Calculated properties

We ran DFT-PBEsol on ScCrO3 (Pnma) (remark: not the ground state) and found that its volume of the conventional unit cell is 195.3 Å³, its number of atoms in the cell is 20 and its volume per atom is 9.764 Å³.
When orthorhombic NaAl(CO3)(OH)2 (Imma) is calculated with DFT-r2SCAN, the volume of the conventional unit cell is 389.6 Å³ and the number of atoms in the cell is 40.
When tetragonal Mg2CoH5 (P4/nmm) is calculated with DFT-r2SCAN, the unit cell volume (16 atoms) is 127.5 Å³.
When orthorhombic ZrTiO4 (Cmmm) is calculated with DFT (LDA), the unit cell volume (12 atoms) is 135.5 Å³ and the volume per atom is 11.29 Å³.
We ran DFT-r2SCAN on tetragonal Cd(BH4)2 (P-4n2) and found that its cell volume (Z = 2) is 202.4 Å³.
We ran r2SCAN+rVV10 on (AsF3)(BF3) (P-1) and found that its volume of the unit cell is 230.7 Å³ and its number of formula units Z is 2.
We ran PET-OMat-S (machine-learned potential) on rhombohedral GeSe and found that its unit cell volume (hexagonal axes) is 143.5 Å³, its number of formula units Z is 3 and its volume per atom is 23.92 Å³.
We ran DFT-HSE06 on cubic Cu3AsS4 (P-43m) and found that its cell volume V is 147.4 Å³ and its number of formula units Z is 1.
We ran DFT-PBEsol on Ga2Se5 (I4/m) and found that its volume of the conventional unit cell is 333.6 Å³ and its number of atoms in the cell is 14.
When trigonal PoS2 (P-3m1) is calculated with vdW-DF-cx, the cell volume (Z = 1) is 76.62 Å³.
When monoclinic InB7P5As3 (Cm) is calculated with GFN1-xTB (tight binding), the unit cell volume (32 atoms) is 442.6 Å³.
When Mn3FeSn2F12 (C2) is calculated with r2SCAN+rVV10, the volume of the conventional unit cell is 524.6 Å³ and the number of atoms in the cell is 36.
We ran DFT-PBEsol on tetragonal In2AlNSb2 (I-4m2) and found that its unit cell volume (Z = 2) is 305.0 Å³.
When rhombohedral SnGe3O8 (R-3) is calculated with DFT-r2SCAN, the cell volume V (hexagonal axes) is 331.4 Å³, the number of formula units Z is 3 and the volume per atom is 9.207 Å³.
We ran TM on GaAl2BN4 (I-4) and found that its unit cell volume (Z = 2) is 149.9 Å³.
We ran DFT-PBEsol on hexagonal ZrZnIn (P6_3/mmc) and found that its volume of the conventional unit cell is 113.4 Å³, its number of formula units Z is 2 and its volume per atom is 18.91 Å³.
When rhombohedral Po3As2 (R-3m) is calculated with rev-vdW-DF2, the volume of the conventional unit cell (hexagonal axes, Z = 3) is 452.9 Å³.
When monoclinic SnSiO4 (Pc) is calculated with PET-OMAD-S (machine-learned potential), the unit cell volume is 206.8 Å³ and the number of formula units Z is 2.
When tetragonal ScAlTe (P4/nmm) is calculated with DFT-r2SCAN, the unit-cell volume is 138.3 Å³ and the number of atoms in the cell is 6.
We ran DFT-r2SCAN on Zr2Ir (I4/mmm) and found that its unit cell volume (6 atoms) is 115.8 Å³.
We ran SCAN on B1 TiC and found that its unit cell volume (8 atoms) is 80.81 Å³.
When Pd8SbP2 (C2/m) is calculated with DFT-r2SCAN, the unit cell volume is 335.7 Å³, the number of atoms in the cell is 22 and the volume per atom is 15.26 Å³.
We ran DFT-r2SCAN on Ca2Ge2Te3Se (Pm) and found that its cell volume is 229.4 Å³ and its number of atoms in the cell is 8.
When Ti3WSi8 (Amm2) is calculated with DFT-r2SCAN, the unit cell volume is 338.0 Å³ and the number of atoms in the cell is 24.